Calculated properties

ordered Al0.5Ga1.5O3 (space group Cm, no. 8) / MACE-MPA-0 (machine-learned potential) / unit cell volume (20 atoms) 210.8 Å³
Pb2SSe (space group P-3m1, no. 164) / GGA-PBEsol / unit cell volume 265.6 Å³ / number of formula units Z 2 / volume per atom 33.20 Å³
IrPt (space group Pmma) / GGA-PBEsol / unit cell volume 58.50 Å³ / number of atoms in the cell 4
Ti2MnIr2AgGa2 (space group P-4m2, no. 115) / r²SCAN / unit cell volume 117.9 Å³ / number of formula units Z 1
Li2BiSbS4 (space group Pmma, no. 51) / GGA-PBEsol / unit cell volume 332.1 Å³ / number of atoms in the cell 16
Ca3MgZn2N2Bi2 (space group Pm, no. 6) / r²SCAN / unit cell volume 215.3 Å³ / number of atoms in the cell 10
ZrMo3Te8 (space group Pm, no. 6) / rVV10 / unit cell volume 326.9 Å³ / number of formula units Z 1
TiMoSe4 (space group Imma, no. 74) / PBE+rVV10L / unit cell volume 498.8 Å³ / number of formula units Z 4
Nb5Ge3 (space group I4/mcm, no. 140) / MS2 / unit cell volume 524.5 Å³ / number of atoms in the cell 32
Sc2TiSiO7 (space group Cm, no. 8) / SevenNet-0 (machine-learned potential) / unit cell volume 277.5 Å³ / number of formula units Z 2
Sn2SeTe (space group I41/amd, no. 141) / rSCAN / unit cell volume 479.4 Å³ / number of formula units Z 4
GeSiCSn (space group P3m1) / GGA-PBE / unit cell volume 152.4 Å³ / number of formula units Z 2